Computed values

1. Ti$_{8}$MnGe$_{2}$ (space group Immm): DFT-r2SCAN total spin moment 0.00 μB/formula unit